Ir3Mg (Cmmm) by PET-MAD-S 1.6 (machine-learned potential) -> unit cell volume 115.3 Å³, number of atoms in the cell 8, volume per atom 14.41 Å³
MgPbSSe (C2/m) by GAM -> unit cell volume (16 atoms) 401.3 Å³
zincblende SiC by WC -> unit cell volume 83.20 Å³, number of formula units Z 4, volume per atom 10.40 Å³
NaBiTi2O2F8 (P1) by r2SCANh -> unit cell volume 199.6 Å³, number of formula units Z 1, volume per atom 14.26 Å³